DFT results

| compound | space group | system | functional | result |
|---|---|---|---|---|
| Co3CuHf2 | No. 194 | - | HISS | DOS within ~0.4 eV of EF 0.506 states/eV per atom; spin polarization P close to the Fermi level -20.93 %; max. atomic spin moment ms 1.864 μB |
| chalcopyrite CuGaSe2 | I-42d | Mg on Ga's site, in the growth that favours it most | r²SCAN with HSE06 band edges | formation energy (EF = Eg/2) 0.14 eV |
| Zn6VO4(PO4)3 | P1 | - | r²SCAN | average volume per atom 13 Å³ per atom |
| TlIn2SnBr5 | Cmc21 | - | r²SCAN+rVV10 | average QTAIM charge of Tl 0.66 e; average QTAIM charge of In 0.73 e; average QTAIM charge of Sn 1.18 e; average QTAIM charge of Br -0.66 e |